DFT results

Hf8C2N3 [C2/m] by r2SCAN → EFG tensor eigenvalue V_zz for C 0.53 ×10²¹ V/m², EFG asymmetry parameter η at the C site 0.61
C9H20LiN3O2S [P-1] by r2SCAN+rVV10 → EFG tensor eigenvalue V_zz for Li -0.065 ×10²¹ V/m², EFG asymmetry parameter η at the Li site 0.52, size of the Li NMR quadrupolar coupling C_Q 0.063 MHz, position of the highest-frequency peak in the lithium NQR spectrum 0.033 MHz, EFG tensor eigenvalue V_zz for S 2.75 ×10²¹ V/m², EFG asymmetry parameter η at the S site 0.92
TlMnInCl4 [P21/m] by r2SCAN+U+rVV10 → EFG tensor eigenvalue V_zz for In -2.48 ×10²¹ V/m², EFG asymmetry parameter η at the In site 0.23, size of the In NMR quadrupolar coupling C_Q 46.3 MHz, position of the highest-frequency peak in the indium NQR spectrum 7.69 MHz
NbSiAs [P4/nmm] by r2SCAN → EFG tensor eigenvalue V_zz for Nb -4.73 ×10²¹ V/m², EFG asymmetry parameter η at the Nb site 0.00, size of the Nb NMR quadrupolar coupling C_Q 36.6 MHz, position of the highest-frequency peak in the niobium NQR spectrum 6.10 MHz, EFG tensor eigenvalue V_zz for Si -4.35 ×10²¹ V/m², EFG asymmetry parameter η at the Si site 0.00
BiIrSr2N [P4/mmm] by r2SCAN+rVV10 → EFG tensor eigenvalue V_zz for Sr -2.99 ×10²¹ V/m², EFG asymmetry parameter η at the Sr site 0.92, size of the Sr NMR quadrupolar coupling C_Q 22.0 MHz, position of the highest-frequency peak in the strontium NQR spectrum 3.41 MHz, EFG tensor eigenvalue V_zz for Bi 72.5 ×10²¹ V/m², EFG asymmetry parameter η at the Bi site 0.00
ScCuFrF6 [Imma] by r2SCAN → EFG tensor eigenvalue V_zz for Fr 7.60 ×10²¹ V/m², EFG asymmetry parameter η at the Fr site 0.54, EFG tensor eigenvalue V_zz for Cu 28.0 ×10²¹ V/m², EFG asymmetry parameter η at the Cu site 0.02, size of the Cu NMR quadrupolar coupling C_Q 149 MHz, position of the highest-frequency peak in the copper NQR spectrum 74.5 MHz
Sm8CoGa3 [P63mc] by r2SCAN → EFG tensor eigenvalue V_zz for Co 1.80 ×10²¹ V/m², EFG asymmetry parameter η at the Co site 0.00, size of the Co NMR quadrupolar coupling C_Q 18.3 MHz, position of the highest-frequency peak in the cobalt NQR spectrum 3.93 MHz, EFG tensor eigenvalue V_zz for Ga 3.06 ×10²¹ V/m², EFG asymmetry parameter η at the Ga site 0.88
Y3CoAl3 [C2/m] by r2SCAN → EFG tensor eigenvalue V_zz for Co 5.76 ×10²¹ V/m², EFG asymmetry parameter η at the Co site 0.23, size of the Co NMR quadrupolar coupling C_Q 58.5 MHz, position of the highest-frequency peak in the cobalt NQR spectrum 12.5 MHz
PtRh2 [Immm] by r2SCAN → EFG tensor eigenvalue V_zz for Rh -0.33 ×10²¹ V/m²
Fe4ZrYSi4 [P4/mmm] by r2SCAN → EFG tensor eigenvalue V_zz for Fe -0.16 ×10²¹ V/m², EFG asymmetry parameter η at the Fe site 0.35
C18H30CoN8O10 [P-1] by r2SCAN+rVV10 → EFG tensor eigenvalue V_zz for Co 11.5 ×10²¹ V/m², EFG asymmetry parameter η at the Co site 0.89, size of the Co NMR quadrupolar coupling C_Q 117 MHz, position of the highest-frequency peak in the cobalt NQR spectrum 22.9 MHz
lithium indium diphosphate (LiInP2O7) [P2_1] by r2SCAN → EFG tensor eigenvalue V_zz for Li 0.142 ×10²¹ V/m², EFG asymmetry parameter η at the Li site 0.75, size of the Li NMR quadrupolar coupling C_Q 0.137 MHz, position of the highest-frequency peak in the lithium NQR spectrum 0.075 MHz, EFG tensor eigenvalue V_zz for In 2.97 ×10²¹ V/m², EFG asymmetry parameter η at the In site 0.71
Au2Cs5Po [I4/mcm] by r2SCAN → EFG tensor eigenvalue V_zz for Po 7.27 ×10²¹ V/m², EFG asymmetry parameter η at the Po site 0.00
GaMg2CuSe4 [I-42m] by r2SCAN → EFG tensor eigenvalue V_zz for Se 18.6 ×10²¹ V/m², EFG asymmetry parameter η at the Se site 0.29
Sc2Ru3Ga3 [Pmmm] by r2SCAN → EFG tensor eigenvalue V_zz for Sc 1.57 ×10²¹ V/m², EFG asymmetry parameter η at the Sc site 0.40, size of the Sc NMR quadrupolar coupling C_Q 8.36 MHz, position of the highest-frequency peak in the scandium NQR spectrum 1.76 MHz
CoS [P63/m] by r2SCAN → EFG tensor eigenvalue V_zz for Co -3.42 ×10²¹ V/m², EFG asymmetry parameter η at the Co site 0.19, size of the Co NMR quadrupolar coupling C_Q 34.8 MHz, position of the highest-frequency peak in the cobalt NQR spectrum 7.42 MHz, EFG tensor eigenvalue V_zz for S -4.11 ×10²¹ V/m², EFG asymmetry parameter η at the S site 0.42
RuNa2Cl6 [P2_1/c] by r2SCAN → EFG tensor eigenvalue V_zz for Na 0.45 ×10²¹ V/m², EFG asymmetry parameter η at the Na site 0.39, size of the Na NMR quadrupolar coupling C_Q 1.12 MHz, position of the highest-frequency peak in the sodium NQR spectrum 0.575 MHz, EFG tensor eigenvalue V_zz for Ru 20.3 ×10²¹ V/m², EFG asymmetry parameter η at the Ru site 0.15
AlIn2Y2 [P4/mbm] by r2SCAN → EFG tensor eigenvalue V_zz for Y -5.81 ×10²¹ V/m², EFG asymmetry parameter η at the Y site 0.53, EFG tensor eigenvalue V_zz for In -13.6 ×10²¹ V/m², EFG asymmetry parameter η at the In site 0.43, size of the In NMR quadrupolar coupling C_Q 254 MHz, position of the highest-frequency peak in the indium NQR spectrum 41.8 MHz
Cs5Au2Br [Cmcm] by r2SCAN → EFG tensor eigenvalue V_zz for Br -1.03 ×10²¹ V/m², EFG asymmetry parameter η at the Br site 0.15, size of the Br NMR quadrupolar coupling C_Q 7.71 MHz, position of the highest-frequency peak in the bromine NQR spectrum 3.87 MHz
Zn2MgY3 [P4/mmm] by r2SCAN → EFG tensor eigenvalue V_zz for Mg -0.01 ×10²¹ V/m², EFG tensor eigenvalue V_zz for Zn -0.23 ×10²¹ V/m², EFG asymmetry parameter η at the Zn site 0.00, size of the Zn NMR quadrupolar coupling C_Q 0.667 MHz, position of the highest-frequency peak in the zinc NQR spectrum 0.200 MHz
ZnPdNi2Sc4 [R-3m] by r2SCAN → EFG tensor eigenvalue V_zz for Ni 0.39 ×10²¹ V/m², EFG asymmetry parameter η at the Ni site 0.00, size of the Ni NMR quadrupolar coupling C_Q 1.54 MHz, position of the highest-frequency peak in the nickel NQR spectrum 0.768 MHz, EFG tensor eigenvalue V_zz for Pd -0.46 ×10²¹ V/m², EFG asymmetry parameter η at the Pd site 0.00
ZrLa3Rb3Se8 [R-3m] by r2SCAN+rVV10 → EFG tensor eigenvalue V_zz for Rb -4.57 ×10²¹ V/m², EFG asymmetry parameter η at the Rb site 0.07, size of the Rb NMR quadrupolar coupling C_Q 14.8 MHz, position of the highest-frequency peak in the rubidium NQR spectrum 7.39 MHz, EFG tensor eigenvalue V_zz for La 6.47 ×10²¹ V/m², EFG asymmetry parameter η at the La site 0.10
Ag2PdBa6N [P2_1/c] by r2SCAN → EFG tensor eigenvalue V_zz for Ag 3.16 ×10²¹ V/m², EFG asymmetry parameter η at the Ag site 0.67, EFG tensor eigenvalue V_zz for N 0.82 ×10²¹ V/m², EFG asymmetry parameter η at the N site 0.22, size of the N NMR quadrupolar coupling C_Q 0.407 MHz, position of the highest-frequency peak in the nitrogen NQR spectrum 0.328 MHz
IrMo3 [Pm-3n] by r2SCAN → EFG tensor eigenvalue V_zz for Mo 2.86 ×10²¹ V/m², EFG asymmetry parameter η at the Mo site 0.00, size of the Mo NMR quadrupolar coupling C_Q 1.52 MHz, position of the highest-frequency peak in the molybdenum NQR spectrum 0.456 MHz, EFG tensor eigenvalue V_zz for Ir 0.00 ×10²¹ V/m²
Al8Ir4V3 [Pm-3m] by r2SCAN → EFG tensor eigenvalue V_zz for V 0.15 ×10²¹ V/m², EFG asymmetry parameter η at the V site 0.00, size of the V NMR quadrupolar coupling C_Q 0.187 MHz, position of the highest-frequency peak in the vanadium NQR spectrum 0.040 MHz, EFG tensor eigenvalue V_zz for Al 1.79 ×10²¹ V/m², EFG asymmetry parameter η at the Al site 0.00
Ca2B5O9Cl·H2O [Cc] by r2SCAN → EFG tensor eigenvalue V_zz for Cl 2.47 ×10²¹ V/m², EFG asymmetry parameter η at the Cl site 0.76, size of the Cl NMR quadrupolar coupling C_Q 4.88 MHz, position of the highest-frequency peak in the chlorine NQR spectrum 2.66 MHz
AuY8Sb3Te4 [R-3m] by r2SCAN+rVV10 → EFG tensor eigenvalue V_zz for Sb 1.72 ×10²¹ V/m², size of the Sb NMR quadrupolar coupling C_Q 22.6 MHz, position of the highest-frequency peak in the antimony NQR spectrum 6.76 MHz
MoP2O7 [P2_1/c] by r2SCAN+U → EFG tensor eigenvalue V_zz for Mo -12.8 ×10²¹ V/m², EFG asymmetry parameter η at the Mo site 0.14, size of the Mo NMR quadrupolar coupling C_Q 6.83 MHz, position of the highest-frequency peak in the molybdenum NQR spectrum 2.04 MHz
NbCrGaO6 [P4_2nm] by r2SCAN+U → EFG tensor eigenvalue V_zz for Ga 1.83 ×10²¹ V/m², EFG asymmetry parameter η at the Ga site 0.32, size of the Ga NMR quadrupolar coupling C_Q 7.57 MHz, position of the highest-frequency peak in the gallium NQR spectrum 3.85 MHz, EFG tensor eigenvalue V_zz for Cr -8.27 ×10²¹ V/m², EFG asymmetry parameter η at the Cr site 0.42
Ga8ZnAu2 [C2/m] by r2SCAN → EFG tensor eigenvalue V_zz for Zn -4.06 ×10²¹ V/m², EFG asymmetry parameter η at the Zn site 0.45, size of the Zn NMR quadrupolar coupling C_Q 12.0 MHz, position of the highest-frequency peak in the zinc NQR spectrum 3.47 MHz
HfSiP [P4/nmm] by r2SCAN → EFG tensor eigenvalue V_zz for P 2.32 ×10²¹ V/m², EFG asymmetry parameter η at the P site 0.00
Al2Zr4CN [P-3m1] by r2SCAN → EFG tensor eigenvalue V_zz for Al -5.14 ×10²¹ V/m², EFG asymmetry parameter η at the Al site 0.00, size of the Al NMR quadrupolar coupling C_Q 18.2 MHz, position of the highest-frequency peak in the aluminum NQR spectrum 5.47 MHz, EFG tensor eigenvalue V_zz for C 0.31 ×10²¹ V/m², EFG asymmetry parameter η at the C site 0.00